First-principles data

r2SCAN gives monoclinic Tl2MoO4 (#5) a total magnetic moment of 0.00 μB per formula unit.
r2SCAN predicts that VF3 (Pm-3m) has a total magnetic moment of 2.0 μB per formula unit.